{"compound": "tin sesquiselenide", "space_group": "Cc, No. 9", "method": "r²SCAN+rVV10", "E(VB) − E(VB−1) [eV]": 0.72}
{"compound": "C11H7Cl2NS", "space_group": "P21, No. 4", "method": "r²SCAN+rVV10", "E(VB) − E(VB−1) [eV]": 0.00}
{"compound": "K3NaBe2H8", "space_group": "P-3m1, No. 164", "method": "DFT-r2SCAN", "E(VB) − E(VB−1) [eV]": 0.57}
{"compound": "Ca4Sb2S", "space_group": "I-42d", "method": "r²SCAN+rVV10", "E(VB) − E(VB−1) [eV]": 0.00}